CsNp(AsO4)2 (P-3) by r2SCAN+U -> E_hull 6 meV/atom, density ρ 4.72 g/cm3
double perovskite Sr2YbRuO6 by r²SCAN -> E_hull 0.0 meV/atom, atomization energy per atom 5.54 eV atom⁻¹, density ρ 6.76 g/cm3, energy of formation including the spin-orbit interaction -2.657 eV atom⁻¹
BaMg2Sn2O7 (I4/mmm) by r²SCAN -> E_hull 44 meV/atom, atomization energy per atom 5.10 eV atom⁻¹, density ρ 6.01 g/cm3, energy of formation including the spin-orbit interaction -2.443 eV atom⁻¹
Na4Al3Si3O12(BH4) (P-43n) by r²SCAN -> E_hull 0.0 meV/atom, atomization energy per atom 5.34 eV atom⁻¹, density ρ 2.22 g/cm3
SrLaAuTe3 (Pnma) by r2SCAN+rVV10 -> E_hull 44 meV/atom, atomization energy per atom 4.37 eV atom⁻¹, density ρ 6.94 g/cm3, energy of formation including the spin-orbit interaction -1.448 eV atom⁻¹
K2AgZnCl5 (Cmc2_1) by r2SCAN+rVV10 -> E_hull 30 meV/atom, atomization energy per atom 3.12 eV atom⁻¹, density ρ 3.17 g/cm3
Er7C2NI12 (P-1) by r2SCAN+rVV10 (remark: 4f levels left out) -> E_hull 0.0 meV/atom, density ρ 6.19 g/cm3, energy of formation including the spin-orbit interaction -1.515 eV atom⁻¹
AcAg2BS4 (I222) by r²SCAN -> E_hull 22 meV/atom, atomization energy per atom 4.43 eV atom⁻¹, density ρ 5.99 g/cm3, energy of formation including the spin-orbit interaction -1.021 eV atom⁻¹
Ba2CuO2Br (R-3m) by r2SCAN+rVV10 -> E_hull 0.0 meV/atom, atomization energy per atom 4.90 eV atom⁻¹, density ρ 4.85 g/cm3
Fr2WBr6 (Fm-3m) by r2SCAN+U+rVV10 -> E_hull 0.0 meV/atom, density ρ 5.85 g/cm3
InSb3S6 (Cmc2_1) by r2SCAN+rVV10 -> E_hull 107 meV/atom, atomization energy per atom 3.28 eV atom⁻¹, density ρ 4.28 g/cm3, energy of formation including the spin-orbit interaction -0.323 eV atom⁻¹
InTeF (P2_1/m) by r2SCAN+rVV10 -> E_hull 56 meV/atom, atomization energy per atom 3.45 eV atom⁻¹, density ρ 5.81 g/cm3, energy of formation including the spin-orbit interaction -1.436 eV atom⁻¹
K2PdBr5 (I4mm) by r2SCAN+rVV10 -> E_hull 66 meV/atom, atomization energy per atom 2.85 eV atom⁻¹, density ρ 3.77 g/cm3
K6MgO4 (P63mc) by r²SCAN -> E_hull 0.0 meV/atom, atomization energy per atom 3.16 eV atom⁻¹, density ρ 2.64 g/cm3
Ba2CaO2F2 (I4/mmm) by r²SCAN -> E_hull 96 meV/atom, atomization energy per atom 5.35 eV atom⁻¹, density ρ 4.85 g/cm3
K3NbO2S2 (Fmm2) by r2SCAN+rVV10 -> E_hull 36 meV/atom, atomization energy per atom 4.62 eV atom⁻¹, density ρ 2.57 g/cm3